| compound | space group | functional | width of the hyperbolic frequency range [eV] | mean imaginary dielectric constant ε₂ due to interband transitions at wavelengths of 800 to 2500 nm |
|---|---|---|---|---|
| AlAgIrLa2 | P21/m | r²SCAN | 0.00 | 42 |